Computed values

compound; symmetry; case; theory; thermopower at 600 K for a doping level of 1e+18 cm⁻³ [uV/K]; thermopower at 600 K for a doping level of 1e+19 cm⁻³ [uV/K]; thermopower at 600 K for a doping level of 1e+20 cm⁻³ [uV/K]; thermopower at 600 K for a doping level of 1e+21 cm⁻³ [uV/K]
La3SbO7; Cmcm; n-type carriers; r²SCAN + SOC; -527; -331; -151; -42